compound  space group  theory  remark  result
NbCo3Si5  I-4m2  r²SCAN+rVV10  -  unit cell volume (Z = 2) 239.9 Å³
MoRu8  I4/mmm  DFT-r2SCAN  -  volume of the unit cell 248.0 Å³; number of atoms in the cell 18; volume per atom 13.78 Å³
LiPr4IrO8  Cmmm  DFT-r2SCAN  -  cell volume V (Z = 2) 401.0 Å³
antifluorite lithium telluride  -  DFT-HSE06  -  unit cell volume (12 atoms) 272.4 Å³; volume per atom 22.70 Å³
hafnium monosilicide  P63/mmc  DFT-PBEsol  -  unit cell volume 78.26 Å³; number of atoms in the cell 4
Lu2MgSnO6  R3  r²SCANh  -  volume of the unit cell (hexagonal axes) 366.6 Å³; number of atoms in the cell 30; volume per atom 12.22 Å³
InB3N4  Cm  GFN1-xTB (tight binding)  doubtful: it relaxed to a cell whose proportions differ from the given one's by over 8%  unit cell volume 192.7 Å³; number of formula units Z 2
Si2(CN2)N2  Aea2  DFT-r2SCAN  -  volume of the conventional unit cell 369.6 Å³; number of atoms in the cell 28
Rb2Zr2O5  C2/m  DFT-r2SCAN  -  unit cell volume 348.8 Å³; number of atoms in the cell 18; volume per atom 19.38 Å³
PtAgCu2  Cmmm  EAM (force field)  doubtful: it relaxed to a cell whose proportions differ from the given one's by over 8%  unit cell volume (8 atoms) 108.3 Å³
La3ReO8  Cmcm  MACE-MPA-0 (machine-learned potential)  -  unit cell volume (Z = 4) 691.1 Å³
CsSrBi  P4/nmm  r²SCAN+rVV10  -  cell volume V (6 atoms) 295.0 Å³
CrCoAl  I4mm  MACE-MPA-0 (machine-learned potential)  doubtful: it relaxed to a cell whose proportions differ from the given one's by over 8%  conventional cell volume (6 atoms) 70.64 Å³
Rh4CoPb2P  Pbam  DFT-PBE  -  unit cell volume (Z = 2) 261.8 Å³
Ca2Au2SiAs  P-6m2  r²SCAN+rVV10  -  volume of the conventional unit cell 131.6 Å³; number of formula units Z 1
LiIn2S3Br  Ima2  r²SCAN+rVV10  -  volume of the conventional unit cell 641.2 Å³; number of formula units Z 4
NaYbCl4  P2/c  r²SCAN+rVV10  -  unit cell volume 312.4 Å³; number of atoms in the cell 12
BaSr2Nb3O9  P-3m1  SevenNet-0 (machine-learned potential)  -  unit cell volume 208.5 Å³; number of atoms in the cell 15
Y2SbAs  I41/amd  r²SCAN+rVV10  -  unit cell volume 432.6 Å³; number of formula units Z 4
ZrMnIrGe  F-43m  MACE-MPA-0+D3(BJ) (machine-learned potential)  -  cell volume (Z = 4) 245.7 Å³
ordered ZnSe0.75S0.25  Pm-3m  MACE-MPA-0 (machine-learned potential)  -  conventional cell volume 149.1 Å³; number of atoms in the cell 8
TcMnP2  Pmn21  DFT-r2SCAN  -  unit-cell volume (Z = 2) 106.1 Å³
W2MoSi6  C222  PET-OMat-S+D3(BJ) (machine-learned potential)  -  cell volume V (Z = 2) 236.6 Å³
KAgBr2  P-3m1  DFT-PBEsol  -  unit cell volume (4 atoms) 112.2 Å³